| compound | symmetry | method | remark | result |
|---|---|---|---|---|
| monoclinic lithium orthotantalate | C2/m | PBEsol | - | conventional cell volume (Z = 2) 148.4 Å³; volume per atom 9.275 Å³ |
| orthorhombic ordered Ta0.5Nb0.5Ni2Ir | Amm2 | r²SCAN | - | volume of the conventional unit cell 209.9 Å³; number of atoms in the cell 16 |
| orthorhombic intermetallic Mg3Y2CuAu | Amm2 | LDA | - | volume of the conventional unit cell (Z = 2) 306.2 Å³; volume per atom 21.87 Å³ |
| Pb2MgTeO6 | R-3 | r²SCAN | - | conventional cell volume (hexagonal axes) 383.4 Å³; number of atoms in the cell 30 |
| α′-gallium(III) sulfide | Cc | MS2 | - | unit cell volume 441.4 Å³; number of formula units Z 4; volume per atom 22.07 Å³ |
| orthorhombic Hg4SSeTe2 | Amm2 | OFR2 | - | unit cell volume 495.5 Å³; number of formula units Z 2; volume per atom 30.97 Å³ |
| TaMo2N3 | P-31m | PET-MAD-S 1.6 (machine-learned potential) | - | volume of the unit cell (Z = 2) 123.4 Å³ |
| Li2SrBeF6 | F222 | HSE06 | - | unit cell volume (Z = 4) 502.0 Å³ |
| trigonal AlB3P2As2 | P3m1 | SevenNet-l3i5 (machine-learned potential) | doubtful: it relaxed to a cell whose proportions differ from the given one's by over 8% | unit-cell volume 114.0 Å³; number of formula units Z 1 |
| tetragonal hafnium niobium nitride (HfNb2N) | P4/nmm | r²SCAN | - | cell volume (Z = 2) 120.7 Å³; volume per atom 15.09 Å³ |
| hexagonal Mg4BAsSe4 | P6_3mc | r2SCAN+rVV10 | - | unit-cell volume 383.4 Å³; number of atoms in the cell 20; volume per atom 19.17 Å³ |
| trigonal InAlPAs | P3m1 | PBEsol | - | unit cell volume 96.08 Å³; number of formula units Z 1; volume per atom 24.02 Å³ |
| monoclinic calcium scandium hafnium arsenide (Ca2ScHfAs4) | P2/m | r²SCAN | - | conventional cell volume 184.2 Å³; number of atoms in the cell 8 |
| Pb3BiV3O12 | Cc | RPBE | - | unit cell volume 1423 Å³; number of atoms in the cell 76; volume per atom 18.73 Å³ |
| hexagonal chromium dinitride | P-6m2 | r²SCAN | - | cell volume 23.34 Å³; number of formula units Z 1 |
| tetragonal intermetallic InGa2Sn2 | P4/mbm | r²SCAN | - | unit cell volume (10 atoms) 240.2 Å³ |